Calculated properties

- Si [P43212]: GGA-PBE cell volume V 220.0 Å³, number of atoms in the cell 12